rhombohedral barium gold arsenide Ba<sub>2</sub>AuAs (R-3m, No. 166) by PBEsol → unit-cell volume (hexagonal axes, 12 atoms) 429.3 Å³, volume per atom 35.78 Å³
trigonal Hg<sub>2</sub>Cd<sub>4</sub>STe<sub>5</sub> (P3m1, No. 156) by Stillinger-Weber (force field) → volume of the conventional unit cell 386.7 Å³, number of atoms in the cell 12, volume per atom 32.23 Å³